At the PET-MAD-S 1.6 (machine-learned potential) level, cubic Sn4GeC3 [P-43m] shows a unit cell volume (Z = 1) of 150.5 Å³ and a volume per atom of 18.82 Å³.
At the DFT (LDA) level, tetragonal YInN2 [P4/mmm] shows a unit cell volume of 53.02 Å³ and a number of formula units Z of 1.